r²SCAN gives Ta2NbO3 (tantalum niobium oxide) (P4/mmm, tetragonal) a magnetic moment of 0.00 μB per formula unit.
r²SCAN predicts that GaMnCuSeS2 (P1, triclinic) (remark: not the ground state) has a magnetic moment of 5.00 μB per formula unit.
LDA predicts that Ti2NbBi (P42/mmc) has a magnetic moment of 0.00 μB per formula unit.
r²SCAN gives Ca2LaP2 (calcium lanthanum phosphide) (I4mm, tetragonal) a magnetic moment of 0.94 μB per formula unit.
SCAN gives MnRu2Zn (Fm-3m) (remark: not the ground state; doubtful) a magnetic moment of 1.96 μB per formula unit.
r2SCAN+rVV10 gives GaSO4F (C2/c, monoclinic) a magnetic moment of 0.00 μB per formula unit.
r²SCAN gives V2Al5Ge5 (vanadium aluminum germanide) (Cmcm, orthorhombic) a magnetic moment of 0.00 μB per formula unit.
GGA-PBE gives LaIr2Si (lanthanum iridium silicide) (I41/amd, tetragonal) a magnetic moment of 0.00 μB per formula unit.
r²SCAN predicts that MoO2 (I41/a) has a magnetic moment of 0.00 μB per formula unit.
r²SCAN gives Sc2Se3O9 (P63/m, hexagonal) a magnetic moment of 0.00 μB per formula unit.
r²SCAN predicts that Ti2Fe2Ir2SnAl (P-4m2) (remark: another spin order may be lower) has a magnetic moment of 1.02 μB per formula unit.
r²SCAN gives hexagonal Mn3Ge a magnetic moment of 2.6 μB per formula unit.
r2SCAN+rVV10 gives beta-SbBr3 a magnetic moment of 0.00 μB per formula unit.
r²SCAN predicts that intermetallic PtPdCo2 (Cmmm, orthorhombic) has a magnetic moment of 4.85 μB per formula unit.
r²SCAN predicts that TcO5P (P4/n, tetragonal) has a magnetic moment of 0.00 μB per formula unit.
r2SCAN+rVV10 predicts that CaGeBi2 (I-42d, tetragonal) has a magnetic moment of 0.00 μB per formula unit.
r²SCAN gives Gd2PtAl4Ge2 (gadolinium platinum aluminum germanide) (I4/mmm, tetragonal) a magnetic moment of 0.00 μB per formula unit.
MGGAC gives Co3Si (cobalt silicide) (Pm-3m, cubic) a magnetic moment of 4.79 μB per formula unit.
r2SCAN+U gives CsCoI3 (cesium cobalt iodide) (Pm-3m, cubic) (remark: the magnetic order is undecided) a magnetic moment of 0.00 μB per formula unit.
r2SCAN+rVV10 gives intermetallic BaCaBi3 (Imm2, orthorhombic) a magnetic moment of 0.00 μB per formula unit.
r2SCANh gives KHI2 (P21/m, monoclinic) a magnetic moment of 0.00 μB per formula unit.
r2SCAN+rVV10 gives YScF6 (yttrium scandium fluoride) (Pmn21, orthorhombic) a magnetic moment of 0.00 μB per formula unit.
HSE06+D3 gives CdBiO2I (Pnma, orthorhombic) a magnetic moment of 0.00 μB per formula unit.
r2SCAN+rVV10 predicts that CsTl2IrBr8 (P2/m) has a magnetic moment of 0.99 μB per formula unit.